DFT (PBE) run on trinickel phosphide in I-4, no. 82 finished: elastic constant C33 = 273 GPa, elastic constant C44 = 61.0 GPa, elastic constant C66 = 73.8 GPa
r2SCAN+rVV10 run on amorphous Hf–Al–Si–Zr–O–N (28.6 at.% Hf, 5.3 at.% Al, 1.9 at.% Si, 1.9 at.% Zr, 41.8 at.% O and 20.6 at.% N) (remark: a learned potential made the glass) finished: harmonic heat capacity (100 K) = 0.117 J/(g K), harmonic heat capacity (150 K) = 0.174 J/(g K), harmonic heat capacity (200 K) = 0.221 J/(g K), harmonic heat capacity (250 K) = 0.257 J/(g K), harmonic heat capacity (300 K) = 0.284 J/(g K), harmonic heat capacity (400 K) = 0.320 J/(g K)
r2SCAN+rVV10 run on Rb2MnTe2 in Ibam, no. 72 finished: vibrational free energy (50 K) = 15 meV/atom, vibrational free energy (100 K) = 6 meV/atom, vibrational free energy (200 K) = -28 meV/atom, vibrational free energy (298 K) = -73 meV/atom, vibrational free energy (600 K) = -256 meV/atom, vibrational free energy (1000 K) = -560 meV/atom
DFT (r2SCAN) run on CrV3Se6 in P-1, no. 2, at T = 600 K finished: cubic forces at classical thermal displacements percent of harmonic = 28, four phonon percent of heat carrying phonons scattering = 17, tunnelling percent of conductivity = 29
DFT (r2SCAN) run on Cu2CdO4 in I41/a finished: electron Frohlich coupling = 0.811, electron polaron binding = 30 meV, electron polaron mass = 2.0 m_e, hole Frohlich coupling = 1.16, hole polaron binding = 43 meV, hole polaron mass = 3.8 m_e
hybrid DFT (HSE06) run on ε-Bi2O3 in Pccn, O vacancy, site 4c at 0.25 0.25 0.49 finished: transition level above valence band (+2/0) = 2.55 eV, transition level below conduction band (+2/0) = 0.72 eV, transition level above valence band (0/-2) = 3.22 eV, transition level below conduction band (0/-2) = 0.05 eV
r2SCAN+rVV10 run on LiMg2Bi2 in C2/m finished: formation energy = -0.3 eV per atom
r2SCAN shifted to the HSE06 gap+SOC run on Rb2NaBiF6 in Fm-3m, no. 225 finished: onset of direct absorption at 10 per μm = 5.56 eV, direct absorption at 589 nm = 0.00 per μm, efficiency of an ideal solar cell 0.5 μm thick by direct absorption = 0.0 %
DFT (r2SCAN) run on Mn3Pt12Ag in P4/mmm, no. 123 finished: volume = 15 Å³ per atom
DFT (r2SCAN) run on VCrB4 in P6/mmm, no. 191, (10-13)-oriented surface finished: work function = 4.8 eV
hybrid DFT (HSE06) run on KCu2PSe4 in I222 finished: electron effective mass = 0.71 electron masses
the study of a defect (r2SCAN, against HSE06's band edges) run on tantalum(V) nitride in Cmcm, no. 63, S interstitial (S_i) finished: defect's formation energy in mid-gap, under the growth that favours it = 2.69 eV, interstitial's formation energy in mid-gap, from its element = 1.71 eV
DFT (r2SCAN) run on Pd12Au3Ga in P4/mmm, no. 123 finished: mean Bader basin volume (Pd) = 15.1 Å³, mean Bader basin volume (Au) = 17.2 Å³, mean Bader basin volume (Ga) = 11.6 Å³
r2SCAN and r2SCAN+rVV10 run on NaAlTe2 in I4/mcm, no. 140 finished: electronic permittivity = 6.62, ionic permittivity = 7.73, refractive index = 2.57, birefringence = 0.293, reflectance below the gap = 0.194, electronic polarisability = 17.8 Å³ per formula unit
r2SCAN+U+rVV10 run on K2NaVI6 in R-3, no. 148 finished: electron density of states mass = 2.8 m_e, effective density of conduction states at 300 K = 1.2e+20 per cm³, distance to the next conduction band of its spin = 1.00 eV, distance to the conduction bottom of the other spin = 1.29 eV, hole mass = 1.2 m_e, hole density of states mass = 0.95 m_e
r2SCAN+U+rVV10 run on TlVCl4 in I41/amd, no. 141 finished: electron effective mass = 8.30 electron masses
hybrid DFT (HSE06) run on KH2SI in Pmma finished: calculated smallest direct gap = 4.887 eV, hole mass (harmonic mean over directions) = 1.664 m_e
DFT (PBEsol) run on MgCd5ZnTe7 in R3m, no. 160, uniaxial strain ε = +2% along [11-20] finished: electron effective mass = 0.07 electron masses
r2SCAN+rVV10 run on Sr2P2Se6 in P21/c finished: formation energy = -1.1 eV per atom
SCC-DFTB (tight binding) run on elemental silver, uniaxial strain ε = -0.8% along [111] finished: density of states within about 0.2 eV of the Fermi level = 0.337 states/eV per atom, mean Fermi velocity = 11.69 10⁵ m/s, energy relative to the unstrained cell = 0.288 meV/atom, uniaxial stress, positive in tension = -0.651 GPa
DFT (r2SCAN) run on Co4Ni15Zn in P4/mmm, no. 123 finished: states at the Fermi level per eV per atom of its element (Co 3d) = 1.33, states at the Fermi level per eV per atom of its element (Ni 3d) = 0.73, states at the Fermi level per eV per atom of its element (Zn 3d) = 0.011
DFT (r2SCAN) run on Sr2Ca4TeSeS4 in C2, no. 5 (remark: doubtful) finished: electron effective mass = 0.42 electron masses
r2SCAN+U shifted to the HSE06 gap run on Ac2MnInO6 in C2/m, no. 12 finished: refractive index at 589 nm (at 55° from a) = 2.13, refractive index at 589 nm (along b) = 2.18, refractive index at 589 nm (at 22° from c) = 2.24
r2SCAN+rVV10 run on niobium oxide dibromide in C2, no. 5, neutral vacant Br site (VBr), 4c position, (x, y, z) = (0.13, 0.04, 0.07), bromine-rich environment finished: unrelaxed formation energy = 3.49 eV